compound; symmetry; functional; result
Li2U3O7(PO4)2; I41/amd; r2SCAN meta-GGA; "electron DOS effective mass 38 m_e; effective density of states for electrons at room temperature 5.9e+21 cm⁻³; energy separation between the two lowest conduction bands 0.00 eV; effective mass (holes) 17 m_e; hole density-of-states effective mass 17 m_e; 300 K effective density of valence-band states NV 1.7e+21 cm⁻³"
Sr7Mn4O15; P21/c; r2SCAN+U; "electron DOS effective mass 7.6 m_e; effective density of states for electrons at room temperature 5.3e+20 cm⁻³; CB1–CB2 separation within the CBM spin channel 0.02 eV; effective mass (holes) 23 m_e; hole density-of-states effective mass 18 m_e; 300 K effective density of valence-band states NV 1.9e+21 cm⁻³"